[DFT-r2SCAN] Cm₄Zr₃TiO₁₄ in R3̄m: magnitude of the Cm spin magnetic moment with spin-orbit coupling = 6.17 Bohr magnetons
[DFT-r2SCAN] BaSrBiMgO₆ in F4̄3m: magnitude of ms(O) with SOC = 0.17 Bohr magnetons, spin contribution to the total magnetic moment with SOC = 1.00 μB per formula unit
[r2SCAN+U+rVV10] potassium lead manganese bromide (KPb₂MnBr₈) in P2/m: magnitude of ms(Mn) with SOC = 4.34 Bohr magnetons
[r2SCAN+rVV10] thallium niobium bromide (Tl₂NbBr₆) in P2₁/c: magnitude of ms(Nb) with SOC = 0.68 Bohr magnetons, spin contribution to the total magnetic moment with SOC = 1.00 μB per formula unit
[DFT-r2SCAN] CoPtGeAs in P3m1: magnitude of ms(Co) with SOC = 0.12 Bohr magnetons
[DFT-r2SCAN] strontium copper uranium sulfide (Sr₂CuUS₅) in Cmc2₁: magnitude of ms(U) with SOC = 1.11 Bohr magnetons
[DFT-r2SCAN] thallium chromium vanadium selenide (Tl₃Cr₂VSe₆) in C2/m: magnitude of ms(Cr) with SOC = 3.01 Bohr magnetons, magnitude of ms(V) with SOC = 2.07 Bohr magnetons, spin contribution to the total magnetic moment with SOC = 8.15 μB per formula unit
[r2SCAN+rVV10] radium neptunium sulfide (Ra₂NpS₆) in P4₂/nmc: magnitude of ms(Np) with SOC = 2.79 Bohr magnetons, spin contribution to the total magnetic moment with SOC = 2.87 μB per formula unit
[r2SCAN+U+rVV10] thallium vanadium chloride (TlV₂Cl₆) in C2/m: magnitude of ms(V) with SOC = 2.16 Bohr magnetons, spin contribution to the total magnetic moment with SOC = 5.00 μB per formula unit
[DFT-r2SCAN] Eu₂YbSbO₆ in P2₁/c: magnitude of ms(Eu) with SOC = 6.54 Bohr magnetons, magnitude of ms(Yb) with SOC = 0.43 Bohr magnetons, spin contribution to the total magnetic moment with SOC = 13.07 μB per formula unit
[DFT-r2SCAN] Ni6Ir2Si in C2/m: magnitude of ms(Ni) with SOC = 0.63 Bohr magnetons, magnitude of ms(Ir) with SOC = 0.29 Bohr magnetons, spin contribution to the total magnetic moment with SOC = 4.00 μB per formula unit
[DFT-r2SCAN] MoNiIr₂ intermetallic in I4/mmm: magnitude of ms(Ni) with SOC = 0.00 Bohr magnetons, spin contribution to the total magnetic moment with SOC = 0.00 μB per formula unit